Simulation summary

[DFT-PBE] PbFe2ZrO6 [R3]: unit cell volume (hexagonal axes, 30 atoms) = 368.6 Å³
[PET-OMAD-S (machine-learned potential)] trigonal AlBNP [P3m1]: unit cell volume (Z = 1) = 45.65 Å³, volume per atom = 11.41 Å³
[SCAN] orthorhombic MgRuSn [Pmmm]: unit cell volume (3 atoms) = 60.14 Å³
[SevenNet-0 (machine-learned potential)] tetragonal PtRhNiAl3 [I4/mmm]: unit cell volume = 324.0 Å³, number of formula units Z = 4
[r2SCAN+rVV10] Ga2SiS5 [Cmc21]: unit cell volume (Z = 8) = 1364 Å³
[MACE-MPA-0 (machine-learned potential)] tetragonal HfPbSi2O8 [I-4m2]: unit cell volume (24 atoms) = 278.4 Å³, volume per atom = 11.60 Å³
[vdW-DF3-opt2] rhombohedral HgAsP [R3m]: unit cell volume (hexagonal axes) = 226.5 Å³, number of atoms in the cell = 9
[r2SCAN+rVV10] trigonal FrInBr3 [P-3]: unit cell volume = 803.6 Å³, number of formula units Z = 4
[r2SCAN+rVV10] Cu2ZnTiS4 [P-42m]: unit cell volume (8 atoms) = 149.6 Å³
[r2SCAN+rVV10] rhombohedral Y2Mg3As2N2 [R-3m]: unit cell volume (hexagonal axes, 27 atoms) = 469.3 Å³
[DFT-PBEsol] monoclinic SnPb5Si4Ge2 [Cm]: unit cell volume (24 atoms) = 707.5 Å³, volume per atom = 29.48 Å³
[Vashishta (force field)] hexagonal SiO2 [P6322]: unit cell volume = 181.8 Å³, number of formula units Z = 4
[r2SCAN+rVV10] BiCu4O3 [P-1]: unit cell volume = 1039 Å³, number of formula units Z = 10, volume per atom = 12.99 Å³
[DFT-PBEsol] rhombohedral Ag3TeS3F [R3m]: unit cell volume (hexagonal axes, Z = 3) = 544.2 Å³, volume per atom = 22.68 Å³
[DFT (r2SCAN)] orthorhombic Pd2Au [Pnma]: unit cell volume = 189.0 Å³, number of formula units Z = 4
[DFT (r2SCAN)] tetragonal NbCo2Si2 [I4/mmm]: unit cell volume (10 atoms) = 125.7 Å³